Calculated properties

1. As1 Au1 Ba1 Sr1 (No. 216), 197Au nuclear gamma resonance (NGR) spectrum: r²SCAN+rVV10 quadrupole splitting ΔEQ of Au 0.00 mm/s